| formula | space group | case | method | remark | result |
|---|---|---|---|---|---|
| Y3Cu4Ge4 | Immm | - | GGA-PBEsol | - | calculated density 7.19 g/cm³; electronic density of states at the Fermi level N(EF) 0.20 per eV per atom |
| Ta2H | P42/mmc | - | r²SCAN | - | calculated density 15.30 g/cm³; energy relative to the most stable decomposition products 165 meV per atom; cohesive energy of the solid 6.11 eV per atom; electronic density of states at the Fermi level N(EF) 0.77 per eV per atom |
| HfGeN2 | R3m | - | GGA-PBEsol | - | lowest zone-centre optic mode frequency (negative when imaginary) 129.5 1/cm |
| Ba2HfZrO6 | P4/mmm | - | DD-r²SCANH with spin-orbit coupling | - | calculated energy gap 5.80 eV |
| Ru2Os3AlB4 | Pmmm | - | r²SCAN | - | heat of formation -0.23 eV per atom |
| Sc2TiTaN5 | Cm | - | GGA-PBEsol | - | calculated smallest direct band-gap energy Eg,dir 0.89 eV |
| ordered Sc0.5Al0.5N | P3m1 | +1.2% biaxial strain in the (0001) plane | GGA-PBEsol | - | lowest zone-centre optic mode frequency (negative when imaginary) 219.3 1/cm; mean phonon thermal conductivity κph at a temperature of 300 K 62.90 W/(m·K); in-plane (⊥ c) lattice thermal conductivity at 300 K 65.58 W/(m·K); κL along the c axis at 300 K 57.54 W/(m·K); mean phonon thermal conductivity κph at 300 K, excluding phonon-isotope scattering 62.93 W/(m·K) |
| Sr2ZnN2 | I4/mmm | at 10 GPa | GGA-PBEsol | without LO-TO splitting | top zone-centre optical mode 713 1/cm |
| Ta5Re2Ni2C3 | I4/mmm | - | r²SCAN | - | heat of formation -0.52 eV per atom |
| BaPoO3 | Imma | - | HSE | - | magnetic moment 0.00 μ_B/atom |
| NiMnO2(OH) | Cmc2_1 | - | r²SCAN+U | - | calculated density 4.88 g/cm³; energy relative to the most stable decomposition products -9 meV per atom |
| Na2CrO3 | Fddd | - | r²SCAN+U+rVV10 | - | maximum atomic magnetic moment μ_max 1.72 Bohr magnetons; magnetisation μ0M 0.00 T; energy by which FM order is favored over the best competing order -10 meV per magnetic atom |